Simulation summary

* orthorhombic disilicon dinitride oxide (#36), N on the O site paired with an O vacancy: HSE06 net spin moment (charge +2) 1 μB, net spin moment (charge +1) 0 μB, net spin moment (charge 0) 1 μB, net spin moment (charge -1) 0 μB, net spin moment (charge -2) 1 μB
* wilkmanite (trinickel tetraselenide) (#12): r2SCAN+rVV10 formation energy -0.34 eV/atom
* monoclinic copper oxysulfate (#12): PET-OMATPES (a learned potential that was trained on r2SCAN), at its own relaxed structure and not DFT's formation energy -1.08 eV/atom; vs lab value: formation enthalpy -223.8 kcal/mol (single crystal, 298 K)
* monoclinic LiSr2ReN4 (#11): r²SCAN isochoric specific heat at 298 K 0.360 J/(g K)
* black orthorhombic cesium lead iodide, structure from r2SCAN with the rVV10 vdW correction: G₀W₀@r2SCAN, plus r2SCAN's shift by spin-orbit coupling computed band gap 1.97 eV
* monoclinic VNiPt4 (#12): r²SCAN formation energy -0.33 eV/atom
* tetragonal HgBeSe2 (#122), temp. 300 K: r²SCAN frequency below which heat is carried in 100 nm grains (50%) 44 cm-1, frequency below which heat is carried in 100 nm grains (90%) 156 cm-1
* monoclinic Rb3LaBi2S6 (#12): r2SCAN shifted to the HSE06 gap + spin-orbit coupling refractive index at long wavelengths 2.57, electronic permittivity 6.59, refractive index at 589 nm 2.90, birefringence at long wavelengths 0.225, birefringence at 589 nm 0.360, onset of direct absorption at 1 per μm 2.53 eV
* tetragonal MoPt6Zn (#123): r²SCAN nearest neighbours (Mo–Pt) 2.75 Å, nearest neighbours (Pt–Pt) 2.75 Å, nearest neighbours (Pt–Zn) 2.78 Å
* orthorhombic selenium monosulfide (#19): r2SCAN and r2SCAN+rVV10 electronic permittivity 6.42, ionic permittivity 0.42, refractive index 2.53, birefringence 0.249, reflectance below the gap 0.188, electronic polarisability 8.04 Å³ per formula unit
* hexagonal CaMgAl (#189), Ge on the Al site (next to 6 Ca and 3 Mg), 1 in every 9 substituted: PBEsol substitution energy -1.34 eV
* SrCrTeO6 (P312): r²SCAN quadrupole coupling size (O) 6.00 MHz, highest NQR line (O) 1.66 MHz
* tetragonal MgAlNS (#123): PBEsol lowest optical phonon at the zone centre (negative if imaginary) -280.5 cm⁻¹
* tetragonal La2ScRh4Si3 (#115): r²SCAN shear modulus 50.1 GPa, Young's modulus 134 GPa, Poisson ratio 0.34, density 7.42 g/cm³, hydrostatic bulk modulus 137 GPa, universal anisotropy index 0.19
* Ag3(AsF6)F2 (C222): HSE06 computed band gap 3.11 eV
* Pd5AuAl (P4/mmm): r²SCAN field gradient Vzz (Al) -0.03 ×10²¹ V/m²
* tetragonal Ba4Ga4SnSe12 (#114), temp. 300 K: r2SCAN+rVV10 frequency below which heat is carried in 100 nm grains (50%) 32 cm-1, frequency below which heat is carried in 100 nm grains (90%) 80 cm-1
* anosovite-type tantalum(V) nitride, ε_[001] = -3%, uniaxial: PET-OMat-S (machine-learned potential) energy relative to the unstrained cell 12.02 meV/atom, uniaxial stress, positive in tension -9.943 GPa
* tetragonal NdCu9Al2 (#141): r²SCAN states at the Fermi level per eV per atom of its element (Nd 5d) 1.38, states at the Fermi level per eV per atom of its element (Cu 3d) 0.14, states at the Fermi level per eV per atom of its element (Al 3p) 0.74
* orthorhombic Sr3Pt4Cd7 (#71): r²SCAN formation energy -0.56 eV/atom
* Sb3NS3 (P63/m): r2SCAN+rVV10 shifted to the HSE06 gap onset of direct absorption at 10 per μm 1.32 eV, direct absorption at 589 nm 33 per μm, efficiency of an ideal solar cell 0.5 μm thick by direct absorption 31.9 %
* orthorhombic CuInHfSe3 (#63): r2SCAN+rVV10 net magnetic moment 0.00 μB/atom
* monoclinic Ba5GeBr5 (#12): r2SCAN+rVV10 unscreened plasma energy of free electrons 2.04 eV, least unscreened plasma energy over polarisations 1.88 eV, lowest plasmon 0.88 eV, width of clear window above plasmon 0.06 eV, sunlight absorbed by an opaque piece 80 %, daylight through a 10 nm film 74 %
* SrAg2P4O12 (P4/nbm): r²SCAN highest phonon frequency 1334 cm-1, highest longitudinal phonon frequency at gamma 1332 cm-1, mean phonon frequency 473 cm-1, Debye temperature of the mean phonon frequency 908 K, widest phonon gap 82 cm-1, zero point energy 88.0 meV/atom